Calculations on TlIn2Br3 [P21/m] with r²SCAN+rVV10 yield an energy above hull of 7 meV/atom, a cohesive energy of 2.82 eV/atom, a density of 5.86 g/cm³ and a formation energy with spin-orbit coupling of -0.773 eV/atom. With r2SCAN, we obtain for orthorhombic Sc₆MgNi₂ [Immm] a resistivity times mean free path along worst axis of 35.9 ×10⁻¹⁶ Ω m². Calculations on orthorhombic Ca₂MnS₃ [Pnma] with r2SCAN yield a volume of 21.6 Å³/atom. With r2SCAN, we obtain for tetragonal NbNi₉As₂ [P4/mmm] an energy of formation of -0.16 eV/atom. Calculations on orthorhombic Sc₃Mn₄Ge₄ [Immm] with r2SCAN yield a shear modulus of 57.4 GPa, a Young's modulus of 142 GPa, a Poisson ratio of 0.24, a density of 5.71 g/cm³, a hydrostatic bulk modulus of 91.1 GPa and a universal anisotropy index of 0.24. Calculations on orthorhombic Na₃MoN₃ [Cmc2₁] with AFQMC on cohesion (with the RPA's size correction) yield a cohesive energy by AFQMC of 3.95 eV per atom and a share of the cohesive energy that comes from correlation of 64 %. Calculations on monoclinic Zn₆Ga₅Al [C2/m] with r2SCAN yield a mean Bader basin volume (Zn) of 15.6 Å³, a mean Bader basin volume (Ga) of 17.1 Å³ and a mean Bader basin volume (Al) of 12.6 Å³. With r²SCAN+rVV10, we obtain for trigonal NaTlTcBr₆ [P3̄1c] a net moment of 0.00 μB/atom.